crystal  symmetry  case  functional  result
(112) tetragonal HfAl2Ge surface  I4/mmm  top layer HfAl2Ge, then HfAl2Ge  r2SCAN meta-GGA  outward relaxation of surface Hf atoms relative to the slab center -0.06 Å; outward relaxation of surface Al atoms relative to the slab center 0.07 Å; outward relaxation of surface Ge atoms relative to the slab center 0.42 Å
(100) monoclinic Ag(NH3)Br surface  P2_1/m  top layer Br, then 2 H  r²SCAN+rVV10  outward relaxation of surface Br atoms relative to the slab center -0.05 Å
(010) ferroelectric Sn2P2S6 surface  -  top layer a half-occupied layer of S, then a half-occupied layer of S and SnP  r2SCAN meta-GGA  outward relaxation of surface S atoms relative to the slab center -0.04 Å
(10-14) rhombohedral AgNi(SO4)2 surface  R-3  top layer O, then O and O  r2SCAN meta-GGA  outward relaxation of surface O atoms relative to the slab center -0.27 Å
(10-10) trigonal BaCa2MgSi2O8 surface  P-3  top layer a half-occupied layer of BaMg, then O  r2SCAN meta-GGA  outward relaxation of surface Ba atoms relative to the slab center -0.24 Å; outward relaxation of surface Mg atoms relative to the slab center -0.50 Å
(01-12) rhombohedral Rh3ZnIn3 surface  R-3m  top layer a half-occupied layer of Rh2In2, then RhZnIn  r2SCAN meta-GGA  outward relaxation of surface Rh atoms relative to the slab center -0.34 Å; outward relaxation of surface In atoms relative to the slab center 0.18 Å
(100) cubic Hg3Te2Br2 surface  I2_13  top layer a half-occupied layer of Br, then a half-occupied layer of Hg, a half-occupied layer of Br and Hg  r²SCAN+rVV10  outward relaxation of surface Br atoms relative to the slab center 0.50 Å
(100) tetragonal CsSbClF3 surface  I-42m  top layer a half-occupied layer of F, then a half-occupied layer of F and Sb2Cl  r2SCAN meta-GGA  outward relaxation of surface F atoms relative to the slab center 0.03 Å
(100) tetragonal Ca4As2S surface  I-42d  top layer a half-occupied layer of S, then 2 Ca  r2SCAN meta-GGA  outward relaxation of surface S atoms relative to the slab center -0.20 Å
(10-1) double perovskite Sr2CaReO6 surface  -  top layer O, then O and O  r2SCAN meta-GGA  outward relaxation of surface O atoms relative to the slab center -0.33 Å
KBrO4  Pnma  (100) surface, ending in O (out of 3 O) over Br, 2 O (out of 3 O), K, O, O, K and 3 O  r2SCAN meta-GGA  outward relaxation of surface O atoms relative to the slab center 0.04 Å
(111) cubic Cs2CoF6 surface  Fm-3m  top layer Cs, then 3 F  r²SCAN+U  outward relaxation of surface Cs atoms relative to the slab center -0.09 Å
(100) half-Heusler HfRuSb surface  -  top layer a half-occupied layer of Ru, then HfSb  r2SCAN meta-GGA  outward relaxation of surface Ru atoms relative to the slab center -0.23 Å
(001) monoclinic Mo2As3 surface  C2/m  top layer MoAs, then As  r2SCAN meta-GGA  outward relaxation of surface As atoms relative to the slab center 0.11 Å; outward relaxation of surface Mo atoms relative to the slab center -0.20 Å
(01-12) trigonal La2CF2 surface  P-3m1  top layer LaF, then C  r2SCAN meta-GGA  outward relaxation of surface F atoms relative to the slab center 0.06 Å; outward relaxation of surface La atoms relative to the slab center -0.12 Å
(001) tetragonal BaMg2P2 surface  I4/mmm  top layer a half-occupied layer of Ba, then P  r2SCAN meta-GGA  outward relaxation of surface Ba atoms relative to the slab center -0.62 Å
(001) tetragonal UIrGa5 surface  P4/mmm  top layer a half-occupied layer of Ir, then 2 Ga  r2SCAN meta-GGA  outward relaxation of surface Ir atoms relative to the slab center -0.68 Å
(100) tetragonal Li5La5Si4N12 surface  P-4b2  top layer Si, then LiN  r2SCAN meta-GGA  outward relaxation of surface Si atoms relative to the slab center -0.48 Å
UCo2P2  P4/nmm  (100) surface, ending in UCo2P2 over UCo2P2  r2SCAN meta-GGA  outward relaxation of surface U atoms relative to the slab center -0.07 Å
(001) monoclinic CrNbO4 surface  C2/m  top layer 2 O, then Cr  r²SCAN+U  outward relaxation of surface O atoms relative to the slab center -0.01 Å
(001) triclinic V2S3 surface  P-1  top layer a half-occupied layer of S, then V, 2 S, 2 V, 2 S, V, 2 S and V  r2SCAN meta-GGA  outward relaxation of surface S atoms relative to the slab center 0.03 Å
(010) monoclinic LiAsO3 surface  C2/c  top layer Li, then a half-occupied layer of O and Li  r2SCAN meta-GGA  outward relaxation of surface Li atoms relative to the slab center -0.30 Å
SbAsSe3  P21/m  (012) surface, ending in Se over Se and Sb  r²SCAN+rVV10  outward relaxation of surface Se atoms relative to the slab center 0.62 Å
(0001) trigonal Al4Cr2O9 surface  P-3c1  top layer Al, then 3 O  r²SCAN+U  outward relaxation of surface Al atoms relative to the slab center -0.74 Å